{"formula": "α-quartz SiO2", "sg": "P3_221", "case": "substitutional C impurity at the Si site complexed with a substitutional Mg impurity at the Si site", "xc": "PBE0", "remark": "C_Si–Mg_Si can rearrange into a lower defect", "binding energy (positive if they attract) (C_Si(0) + Mg_Si(-1) → C_Si–Mg_Si(-1)) [eV]": 1.18, "binding energy (positive if they attract) (C_Si(0) + Mg_Si(-2) → C_Si–Mg_Si(-2)) [eV]": 0.89}
{"formula": "strontium yttrium iron oxide SrYFe2O6", "sg": "Pmn2_1", "xc": "hybrid DFT (HSE06)", "calculated band gap [eV]": 0.08}
{"formula": "CsPF4", "sg": "C2", "xc": "PET-MAD-S 1.6 (machine-learned potential)", "energy of formation [eV per atom]": -2.68}
{"formula": "potassium iron protactinium oxide KFePaO5", "sg": "C2/c", "xc": "hybrid DFT (HSE06)", "calculated band gap [eV]": 1.66}
{"formula": "vanadium nickel germanide V2Ni8Ge", "sg": "C2/m", "xc": "DFT (r2SCAN)", "reflectance (450 nm) [%]": 65, "reflectance (550 nm) [%]": 63, "reflectance (633 nm) [%]": 63, "reflectance (650 nm) [%]": 63}
{"formula": "Ti-Ta-Co compound Ti4TaCo5", "sg": "P4/mmm", "xc": "DFT (r2SCAN)", "states at the Fermi level per eV per atom of its element (Ti 3d)": 0.80, "states at the Fermi level per eV per atom of its element (Ta 5d)": 0.88, "states at the Fermi level per eV per atom of its element (Co 3d)": 0.22}
{"formula": "KNaTcBr6", "sg": "P-31c", "xc": "r²SCAN+rVV10", "Curie Weiss temperature [K]": -20}
{"formula": "K2SrP4O12", "sg": "I-4", "case": "vacant O site, 8g site at (0.19, 0.75, 0.34)", "xc": "DD-RSH-CAM", "remark": "further charges may be stable", "transition level above valence band (+2/0) [eV]": 4.76, "transition level below conduction band (+2/0) [eV]": 5.95}
{"formula": "Cu2CdSiTeS3", "sg": "Cm", "xc": "DFT (r2SCAN)", "bulk modulus [GPa]": 71}
{"formula": "copper cadmium gallium sulfide CuCd2GaS4", "sg": "Pmn2_1", "xc": "GW (G0W0 from r²SCAN)", "calculated smallest direct gap [eV]": 1.520, "median energy of the optical transitions [eV]": 6.379}
{"formula": "Y-Mg-Ga compound Y2Mg3Ga4", "sg": "Cmce", "xc": "DFT (r2SCAN)", "energy of formation [eV per atom]": -0.40}
{"formula": "strontium calcium silicide SrCaSi", "sg": "P4/nmm", "xc": "DFT (r2SCAN)", "mean Bader basin volume (Sr) [Å³]": 23.8, "mean Bader basin volume (Ca) [Å³]": 17.5, "mean Bader basin volume (Si) [Å³]": 59.5}
{"formula": "Sr4Dy4AgCu2AuTe6Se6", "sg": "Pm", "xc": "r²SCAN+rVV10", "lattice thermal conductivity along a at 300 K by the Boltzmann equation in r2SCAN [W/(m K)]": 0.41, "lattice thermal conductivity along b at 300 K by the Boltzmann equation in r2SCAN [W/(m K)]": 0.98, "lattice thermal conductivity along c at 300 K by the Boltzmann equation in r2SCAN [W/(m K)]": 0.70, "free path beyond which half of the heat is carried at 300 K by the Boltzmann equation in r2SCAN [nm]": 22.8, "mean lattice thermal conductivity with one isotope of each element at 300 K by the Boltzmann equation in r2SCAN [W/(m K)]": 0.70, "lattice thermal conductivity in its best direction at 300 K by the Boltzmann equation in r2SCAN [W/(m K)]": 0.98}
{"formula": "sodium potassium gold arsenide NaKAuAs", "sg": "Ama2", "xc": "DFT-PBEsol", "volume [Å³ per atom]": 25.8}
{"formula": "SrCO3", "sg": "R3m", "case": "uniaxially strained by +2% along [1-100]", "expt.": "unstrained SrCO3 (Pnma): refractive index = 1.61 (at 589 nm)", "xc": "DFT-PBEsol", "lowest optical phonon at the zone centre (negative if imaginary) [cm⁻¹]": 113.1, "mean electronic relative permittivity": 2.901, "long-wavelength refractive index (mean over directions)": 1.703}
{"formula": "Ni-Cu compound NiCu4", "sg": "I4/mmm", "xc": "EAM (force field)", "bulk modulus [GPa]": 133}